r2SCAN run on barium fluoride phosphate in No. 176 finished: zz component of the P electric-field-gradient tensor in its principal axis system = 0.29 ×10²¹ V/m², electric field gradient asymmetry η at the phosphorus nucleus = 0.07, zz component of the F electric-field-gradient tensor in its principal axis system = 0.117 ×10²¹ V/m², electric field gradient asymmetry η at the fluorine nucleus = 0.00
r²SCAN+U run on Sr2MnTiO6 in No. 123 finished: zz component of the Sr electric-field-gradient tensor in its principal axis system = 0.044 ×10²¹ V/m², electric field gradient asymmetry η at the strontium nucleus = 0.00, modulus of the strontium nuclear quadrupole coupling e²Qq/h = 0.325 MHz, highest NQR transition frequency for Sr = 0.054 MHz, zz component of the Mn electric-field-gradient tensor in its principal axis system = -4.70 ×10²¹ V/m², electric field gradient asymmetry η at the manganese nucleus = 0.00
r2SCAN run on MgAg2 in No. 139 finished: zz component of the Mg electric-field-gradient tensor in its principal axis system = 0.25 ×10²¹ V/m², electric field gradient asymmetry η at the magnesium nucleus = 0.00, modulus of the magnesium nuclear quadrupole coupling e²Qq/h = 1.19 MHz, highest NQR transition frequency for Mg = 0.357 MHz, zz component of the Ag electric-field-gradient tensor in its principal axis system = -1.87 ×10²¹ V/m², electric field gradient asymmetry η at the silver nucleus = 0.00
r²SCAN+U run on FrFeF6 in No. 166 finished: zz component of the Fr electric-field-gradient tensor in its principal axis system = -1.28 ×10²¹ V/m², electric field gradient asymmetry η at the francium nucleus = 0.00, zz component of the Fe electric-field-gradient tensor in its principal axis system = -0.146 ×10²¹ V/m², electric field gradient asymmetry η at the iron nucleus = 0.00, zz component of the F electric-field-gradient tensor in its principal axis system = 19.7 ×10²¹ V/m², electric field gradient asymmetry η at the fluorine nucleus = 0.04